Task: estimate the r2SCAN result for hexagonal Ba2Zn3Ga in P6/mmm, hexagonal.
Answer: density 5.22 g/cm³, energy above competing phases 54 meV/atom, cohesive energy 2.16 eV/atom and states at Fermi level 0.90 per eV per atom